DFT results

Task: estimate the PBE0 result for B2AsSb [No. 115] (under 8 GPa pressure).
Answer: calculated energy band gap 2.04 eV

Q: What does vdW-DF-cx give for löllingite-type RuAs2 (-1% (001) biaxial strain)?
A: The calculated energy band gap is 0.42 eV.
When unstrained RuAs2 (Pnnm) is measured, the optical gap is 0.8 eV (powder, 295 K, approximate, diffuse reflectance).